PbTa3 in P4/mmm, no. 123; hybrid DFT (HSE06); volume of the unit cell (Z = 1): 76.58 Å³
Sr2MnTcO6 in Fm-3m; DFT (r2SCAN); volume of the unit cell: 465.6 Å³; number of atoms in the cell: 40
orthorhombic lanthanum indate in Pnma, no. 62; vdW-DF2; volume of the unit cell (Z = 4): 305.2 Å³
MgHfO3 in R-3; SCAN; volume of the unit cell (hexagonal axes): 337.3 Å³; number of atoms in the cell: 30
SnAu2La5 in I4/mcm, no. 140; DFT (r2SCAN); volume of the unit cell: 995.2 Å³; number of formula units Z: 4
Zn2K4Rb2O5 in C2/m, no. 12; DFT (r2SCAN); volume of the unit cell: 527.8 Å³; number of atoms in the cell: 26
PbMn4Se2Te3 in I-4m2; DFT (r2SCAN); volume of the unit cell (Z = 2): 638.7 Å³
TlSbO4 in Cmmm, no. 65; MACE-MPA-0 (machine-learned potential); volume of the unit cell: 166.1 Å³; number of formula units Z: 2
PtTa3 in Pm-3n, no. 223; PET-OMAD-S (machine-learned potential); volume of the unit cell (Z = 2): 135.0 Å³
Ga6CuPd5 in Cmmm, no. 65; PET-OMat-S (machine-learned potential); volume of the unit cell (24 atoms): 359.3 Å³
TcHg2I8 in C2/m, no. 12; r2SCAN+rVV10; volume of the unit cell (22 atoms): 847.9 Å³
AlNiCoSi2 in Pm, no. 6; DFT (PBEsol); volume of the unit cell: 245.3 Å³; number of formula units Z: 4